Simulation summary

formula, space group, case, method, remark, result
ordered Na0.5Li1.5O, "Pn-3m, cubic", -, PBEsol+D3(BJ), doubtful: the cell and its end members may not have kept one structure, enthalpy of mixing ΔH_mix from the Fm-3m end members Li2O and Na2O 126.5 meV atom⁻¹
2H-stannic sulfide, "P-3m1, trigonal", Al on the Sn site, HSE06 hybrid DFT, -, E(+/-) - E_VBM 0.89 eV; E_CBM - E(+/-) 1.51 eV
Hg2 Mg1 S3, "Imm2, orthorhombic", -, r²SCAN+rVV10, -, "largest eigenvalue of κ_lat (r2SCAN, phonon BTE, T = 300 K) 1.61 W m-1 K-1"
Br5 Ga1 Rb4, "I4, tetragonal", -, r²SCAN+rVV10 shifted to the HSE06 gap, -, n(0) 1.73; clamped-ion dielectric permittivity ε(∞) 2.99; real part of the complex refractive index at 589 nm 1.77; birefringence Δn at long wavelengths 0.010; 589 nm birefringence 0.014; Abbe value 22